Calculated properties

Sc₄AuAsTe₂ in P2/m; r2SCAN meta-GGA; energy above hull: 96 meV/atom; cohesive energy: 4.60 eV/atom; states at Fermi level: 0.65 per eV per atom; unenhanced Sommerfeld coefficient: 12.24 mJ/(mol K²); density: 6.27 g/cm³; formation energy with spin-orbit coupling: -1.243 eV/atom
La₂PdPtAl₂ in Pmc2₁; r2SCAN meta-GGA; energy above hull: 0.0 meV/atom; cohesive energy: 5.12 eV/atom; states at Fermi level: 0.38 per eV per atom; unenhanced Sommerfeld coefficient: 5.46 mJ/(mol K²); density: 8.01 g/cm³; formation energy with spin-orbit coupling: -0.976 eV/atom
Ta₄CoSi(1 0 0) surface in I422, 9.2 Å thin film; PBEsol+DMFT; electronic heat capacity coefficient γ: 10.716 mJ/(mol K²)
HfSnO4 in P2/c; r2SCAN, harmonic; ratio of the lowest phonon gap's upper edge to its lower (1 if there is no gap) by r2SCAN: 1; zero-point energy by r2SCAN: 68.6 meV per atom; vibrational entropy at 298 K by r2SCAN: 111.6 J/(mol K)
RhCo₇ in Fm3̄m; PBEsol+DMFT; electronic heat capacity coefficient γ: 112.64 mJ/(mol K²)
CoNi3 in Pmmm; r2SCAN meta-GGA; energy above hull: 10 meV/atom; cohesive energy: 4.67 eV/atom; states at Fermi level: 1.02 per eV per atom; unenhanced Sommerfeld coefficient: 9.60 mJ/(mol K²); density: 9.24 g/cm³
TaMn₂P₂ in I4/mmm; PBEsol+DMFT; electronic heat capacity coefficient γ: 13.985 mJ/(mol K²)
LuOBr in P4/nmm; r2SCAN+rVV10; isochoric heat capacity (50 K): 24.0 J/(mol K); isochoric heat capacity (100 K): 41.4 J/(mol K); isochoric heat capacity (200 K): 57.0 J/(mol K); isochoric heat capacity (298 K): 64.5 J/(mol K); isochoric heat capacity (600 K): 71.7 J/(mol K); isochoric heat capacity (1000 K): 73.8 J/(mol K)
Nb4C2SbP in P-6m2; r2SCAN meta-GGA; energy above hull: 45 meV/atom; cohesive energy: 6.55 eV/atom; states at Fermi level: 0.46 per eV per atom; unenhanced Sommerfeld coefficient: 8.64 mJ/(mol K²); density: 7.70 g/cm³; formation energy with spin-orbit coupling: -0.689 eV/atom
L11-ordered AuCu; PET-OMAD-S (machine-learned potential); lowest optical phonon at the zone centre (negative if imaginary): 110.4 cm⁻¹; mean linear thermal expansion coefficient at 300 K: 14.60 10⁻⁶/K; thermal expansion coefficient across the c axis at 300 K: 8.183 10⁻⁶/K; thermal expansion coefficient along the c axis at 300 K: 27.44 10⁻⁶/K; mean Grüneisen parameter at 300 K: 2.484; heat capacity at constant pressure at 300 K: 49.90 J/(mol K); vs measured: AuCu (phase not stated): heat capacity = 11.9 cal/(mol K) (298.15 K); AuCu (ordered, face-centred tetragonal, P4/mmm): linear thermal expansion coefficient = 13.3 10⁻⁶/K (293 K)
VPd2Pt in P21/m; r2SCAN meta-GGA; energy above hull: 50 meV/atom; cohesive energy: 4.98 eV/atom; states at Fermi level: 0.70 per eV per atom; unenhanced Sommerfeld coefficient: 6.60 mJ/(mol K²); density: 12.91 g/cm³; formation energy with spin-orbit coupling: -0.334 eV/atom
Hf₄NbC₄ in I4/m, (001) in-plane biaxial strain of -2%; PBEsol+DMFT; electronic heat capacity coefficient γ: 12.330 mJ/(mol K²)
Ca₂MgSbO₆ in P2₁/c; r2SCAN meta-GGA; energy above hull: 75 meV/atom; cohesive energy: 5.01 eV/atom; states at Fermi level: 0.45 per eV per atom; unenhanced Sommerfeld coefficient: 10.6 mJ/(mol K²); density: 4.47 g/cm³; formation energy with spin-orbit coupling: -2.459 eV/atom
TaFe₂ in P6₃/mmc; r2SCAN meta-GGA; vibrational entropy (50 K): 6.9 J/(mol K); vibrational entropy (100 K): 26.7 J/(mol K); vibrational entropy (200 K): 63.3 J/(mol K); vibrational entropy (298 K): 89.7 J/(mol K); vibrational entropy (600 K): 139.8 J/(mol K); vibrational entropy (1000 K): 177.6 J/(mol K); vs measured: standard entropy = 106.7 J/(mol K) (hexagonal, 298 K)
Se-Ge-S glass (28 at.% Ge and 23 at.% S, balance Se); r2SCAN+rVV10 (remark: a learned potential made the glass); vibrational entropy at 300 K: 4.45 k_B per atom; zero-point energy: 33.2 meV/atom
Zr₃Mn₈Al in Cm; r2SCAN meta-GGA; energy above hull: 63 meV/atom; cohesive energy: 4.01 eV/atom; states at Fermi level: 0.69 per eV per atom; unenhanced Sommerfeld coefficient: 19.4 mJ/(mol K²); density: 6.41 g/cm³
Zr₆AgAs₂ in P6̄2m; r2SCAN meta-GGA; energy above hull: 109 meV/atom; cohesive energy: 5.39 eV/atom; states at Fermi level: 0.73 per eV per atom; unenhanced Sommerfeld coefficient: 15.48 mJ/(mol K²); density: 7.25 g/cm³
MoAl₄ in I4/m; PBEsol+DMFT; electronic heat capacity coefficient γ: 8.030 mJ/(mol K²)
CoIr₅Cu₂Al₆ in Pm; PBEsol+DMFT; electronic heat capacity coefficient γ: 21.99 mJ/(mol K²)
NbW₃Se₇Te in P3m1; PBEsol+DMFT; electronic heat capacity coefficient γ: 8.21 mJ/(mol K²)
Ir₇Ni in Fm3̄m, -1.5% axial strain in the [110] direction; PBEsol+DMFT; electronic heat capacity coefficient γ: 37.280 mJ/(mol K²)
Fe-Cr-B glass (27 at.% Cr and 10 at.% B, balance Fe); r2SCAN meta-GGA (remark: a learned potential made the glass); vibrational entropy at 300 K: 3.36 k_B per atom; zero-point energy: 41.6 meV/atom
Mn2FeInN in P4/mmm; r2SCAN meta-GGA; energy above hull: 71 meV/atom; cohesive energy: 3.90 eV/atom; states at Fermi level: 0.33 per eV per atom; unenhanced Sommerfeld coefficient: 3.90 mJ/(mol K²); density: 7.51 g/cm³
Y₃PtSe₂ in Fddd; r2SCAN meta-GGA; energy above hull: 30 meV/atom; cohesive energy: 5.65 eV/atom; states at Fermi level: 0.47 per eV per atom; unenhanced Sommerfeld coefficient: 6.72 mJ/(mol K²); density: 6.96 g/cm³; formation energy with spin-orbit coupling: -1.801 eV/atom